Simulation summary

Calculations on Ti₂ZrRuN₄ in P6̄m2, no. 187 with r2SCAN yield a conventional cell volume of 83.94 Å³, a number of atoms in the cell of 8 and a volume per atom of 10.49 Å³.